{"compound": "Yb2PdGe6", "space_group": "Amm2", "method": "r2SCAN", "volume of the unit cell [Å³]": 361.1, "number of formula units Z": 2}
{"compound": "BiS6Sc3", "space_group": "P21/m, No. 11", "method": "HSE06", "unit cell volume (20 atoms) [Å³]": 417.0}
{"compound": "Hf2NiRh5", "space_group": "P4/mmm", "method": "r2SCAN", "cell volume V [Å³]": 117.1, "number of formula units Z": 1}
{"compound": "CdAlSbS", "space_group": "R3m", "method": "r2SCAN", "cell volume V (hexagonal axes) [Å³]": 328.0, "number of atoms in the cell": 12}
{"compound": "Li2MoTe3", "space_group": "P1, No. 1", "method": "r2SCAN", "cell volume [Å³]": 1173, "number of formula units Z": 7, "volume per atom [Å³]": 27.92}
{"compound": "Zr2HfTiO8", "space_group": "P1", "method": "PBEsol", "conventional cell volume [Å³]": 134.1, "number of formula units Z": 1}
{"compound": "Mg2Hf2GeO8", "space_group": "C2", "method": "r²SCAN+D3(BJ)-ATM", "unit-cell volume (Z = 2) [Å³]": 306.8, "volume per atom [Å³]": 11.80}
{"compound": "niobium monoxide", "space_group": "Pm-3m, No. 221", "method": "r2SCAN", "unit cell volume (6 atoms) [Å³]": 75.01}
{"compound": "C6H6N2OS2", "space_group": "P21, No. 4", "method": "r²SCAN+D3(BJ)", "unit cell volume (34 atoms) [Å³]": 381.3}
{"compound": "Ba2GeRh2", "space_group": "C2/c, No. 15", "method": "r2SCAN", "unit cell volume [Å³]": 502.0, "number of atoms in the cell": 20}
{"compound": "CrMoN2", "space_group": "P63/mmc, No. 194", "method": "r2SCAN", "volume of the conventional unit cell (Z = 2) [Å³]": 76.40, "volume per atom [Å³]": 9.550}
{"compound": "CdZnO2", "space_group": "P3m1", "method": "PBE", "cell volume V [Å³]": 58.54, "number of formula units Z": 1}
{"compound": "ScPt2In", "space_group": "P4/mmm", "method": "SOGGA", "conventional cell volume (Z = 1) [Å³]": 68.55}
{"compound": "Ge2HoNbRu4", "space_group": "I41/amd, No. 141", "method": "PBE", "volume of the unit cell [Å³]": 497.6, "number of formula units Z": 4}
{"compound": "CuGeTi", "space_group": "P4/nmm, No. 129", "method": "PBEsol", "unit cell volume (Z = 2) [Å³]": 85.11, "volume per atom [Å³]": 14.18}
{"compound": "As2BrCa4I", "space_group": "R-3m, No. 166", "method": "r2SCAN", "volume of the conventional unit cell (hexagonal axes) [Å³]": 714.7, "number of atoms in the cell": 24, "volume per atom [Å³]": 29.78}
{"compound": "TiPdCuAl", "space_group": "F-43m", "method": "r2SCAN", "unit cell volume (16 atoms) [Å³]": 227.7}
{"compound": "BaCeO4Sr", "space_group": "Pnma, No. 62", "method": "r²SCANh", "unit cell volume (Z = 4) [Å³]": 481.3}
{"compound": "NSnYb3", "space_group": "Pm-3m, No. 221", "method": "r2SCAN", "cell volume V [Å³]": 109.0, "number of atoms in the cell": 5, "volume per atom [Å³]": 21.80}
{"compound": "HZO", "space_group": "P-4m2, No. 115", "method": "PBE", "unit cell volume [Å³]": 67.74, "number of atoms in the cell": 6}
{"compound": "YbCoNiSi2", "space_group": "F222", "method": "MACE-MPA-0 (machine-learned potential)", "unit-cell volume (20 atoms) [Å³]": 299.7}
{"compound": "B4Ba2In4LaN4", "space_group": "P-6m2, No. 187", "method": "PBEsol", "unit cell volume (15 atoms) [Å³]": 304.5, "volume per atom [Å³]": 20.30}
{"compound": "zirconium disulfide", "space_group": "Fm-3m, No. 225", "method": "r²SCAN+rVV10", "unit cell volume (12 atoms) [Å³]": 242.9}
{"compound": "AlNTi2 MAX phase", "method": "PET-MAD-S 1.6 (machine-learned potential)", "unit cell volume [Å³]": 105.2, "number of formula units Z": 2}
{"compound": "hcp tin", "space_group": "P63/mmc, No. 194", "method": "PBE", "cell volume V [Å³]": 57.28, "number of atoms in the cell": 2}
{"compound": "LuO4S5U4", "space_group": "I4/mmm, No. 139", "method": "r2SCAN", "volume of the conventional unit cell (28 atoms) [Å³]": 504.8}
{"compound": "AuRbSe", "space_group": "Cmcm, No. 63", "method": "PET-OMAD-S (machine-learned potential)", "volume of the conventional unit cell (Z = 4) [Å³]": 382.3}
{"compound": "BFH4NO4P", "space_group": "P213, No. 198", "method": "r2SCAN", "unit cell volume [Å³]": 442.1, "number of formula units Z": 4}
{"compound": "beta-germanium nitride", "space_group": "P63/m, No. 176", "method": "LDA", "cell volume V (14 atoms) [Å³]": 166.5, "volume per atom [Å³]": 11.89}
{"compound": "N6Na3Np2Ta", "space_group": "C2/m, No. 12", "method": "r2SCAN", "unit cell volume (24 atoms) [Å³]": 330.2, "volume per atom [Å³]": 13.76}
{"compound": "BaBi2Sr", "space_group": "Pmma, No. 51", "method": "r2SCAN", "volume of the conventional unit cell (8 atoms) [Å³]": 342.6}
{"compound": "Fe3NiP2", "space_group": "Pmm2, No. 25", "method": "r2SCAN", "unit cell volume [Å³]": 198.9, "number of atoms in the cell": 18}